α-SeO2(100) with an orthorhombic Sr2Ge(001) overlayer was studied in r2SCAN+rVV10, where its ideal work of separation equals 4.14 J/m^2, its shortest nearest-neighbor distance across the interface equals 1.86 angstrom and its interface dipole potential step ΔV equals -2.83 eV.
Within r2SCAN+rVV10, a film of Pb(001) on TaN(10−10) (tungsten carbide type) is found to have an ideal work of separation of 0.780 J/m^2, a work of adhesion (capped at twice the metal surface energy) of 0.777 J/m^2, a contact angle of 48.3 ° and an interfacial distance of 2.55 angstrom.
Within r2SCAN+rVV10, Cmcm CaPtO3(110) on C2221 Y3TaO7(100), fit 2 is found to have an ideal work of separation of 2.31 J/m^2, a shortest nearest-neighbor distance across the interface of 1.91 angstrom and an interface dipole potential step ΔV of 1.74 eV.
I-4 Ni3P(101) on P4bm Ba2TiSi2O8(100) was studied in r2SCAN+rVV10 (remark: this method failed a lab check: work of separation), where its ideal work of separation equals 0.95 J/m^2.
trigonal Mg3Sb2(10-11) with a cubic PbS(110) overlayer was studied in r2SCAN+rVV10, where its ideal work of separation equals 0.65 J/m^2 and its shortest nearest-neighbor distance across the interface equals 2.44 angstrom.
tetragonal CuGaS2(110) with a half-Heusler ZrCoBi(110) overlayer was studied in r2SCAN+rVV10, where its ideal work of separation equals 1.48 J/m^2, its shortest nearest-neighbor distance across the interface equals 2.16 angstrom and its interface dipole potential step ΔV equals -1.09 eV.
tetragonal MgF2(110) with a cubic ZrIr3(100) overlayer was studied in r2SCAN+rVV10 (remark: this method failed a lab check: work of separation), where its ideal work of separation equals 0.91 J/m^2.
Within r2SCAN+rVV10, α-Co2Si(001) with a tetragonal TiAl(101) overlayer is found to have an ideal work of separation of 4.22 J/m^2, a shortest nearest-neighbor distance across the interface of 2.33 angstrom and a contact potential difference Φ(TiAl) − Φ(Co2Si) of -0.36 eV.